Calculated properties

Within LDA, SrBa<sub>2</sub>As<sub>2</sub> in P-3m1, no. 164 is found to have a V/N of 33.9 Å3/atom.